{"compound": "Ti2TaGe2", "space_group": "P4/mbm", "method": "r2SCAN", "net moment [μB/atom]": 0.00}
{"compound": "W₂Se₃S", "space_group": "P6̄m2, no. 187", "method": "r2SCAN+rVV10", "shear modulus [GPa]": 39.4, "Young's modulus [GPa]": 95.2, "Poisson ratio": 0.21, "density [g/cm³]": 8.81, "hydrostatic bulk modulus [GPa]": 39.7, "universal anisotropy index": 4.9}
{"compound": "Zr3RhPtAuZn3", "space_group": "P-6", "method": "r2SCAN", "theoretical band gap with spin-orbit coupling [eV]": 0.00}
{"compound": "beta-MgMoO₄", "system": "Mo_Mg, atomic position 4i: 0.2, 0, 0.36", "method": "r2SCAN with HSE06 band edges", "unpaired electrons (charge +4)": 0.00, "unpaired electrons (charge +3)": 1, "unpaired electrons (charge +2)": 2, "unpaired electrons (charge +1)": 3, "unpaired electrons (charge 0)": 2, "unpaired electrons (charge -1)": 1}
{"compound": "BaZnSn₂F₈", "space_group": "P1̄, no. 2", "method": "r2SCAN and r2SCAN+rVV10", "static permittivity": 33.5}
{"compound": "tetragonal InGaP₂(112) [zincblende (110)] covered by cubic AuZn(110)", "method": "r2SCAN+rVV10", "remark": "this method failed a lab check: work of separation", "work of separation [J/m²]": 1.49}
{"compound": "Sr₄Ti₄O₁₁ (111) surface", "space_group": "Amm2, no. 38", "system": "Sr₂O₅-terminated, with 2 Ti beneath and, on the other side, terminated by 2 Ti, with Sr₂O₅ beneath", "method": "r2SCAN", "mean surface energy [J/m²]": 1.22, "mean tensile surface stress averaged over directions [N/m]": -1.2}
{"compound": "La₄Sb₂PN₂", "space_group": "C2/m, no. 12", "method": "r2SCAN+rVV10", "bulk modulus [GPa]": 41}
{"compound": "LuNbO₄", "space_group": "C2/m, no. 12", "method": "r2SCAN", "electron mass (along b) [m_e]": 0.75, "electron mass (at 23° from [101]) [m_e]": 1.4, "electron mass (at 12° from [10−1]) [m_e]": 3.0}
{"compound": "CaLiGa3", "space_group": "I-4m2", "method": "rev-vdW-DF2", "remark": "doubtful: it includes the strain energy of another functional's geometry", "energy of formation [eV/atom]": -0.44}
{"compound": "Hf3NiZn2Al3", "space_group": "P-62m", "method": "r2SCAN", "colour CIELAB (L*)": 79, "colour CIELAB (a*)": -1, "colour CIELAB (b*)": 3, "colour CIELAB (C*)": 3}
{"compound": "MgCdS₂", "space_group": "R3m, no. 160", "system": "V_Mg⁰, Mg-rich", "method": "r2SCAN", "change of net moment [μB]": 0.0}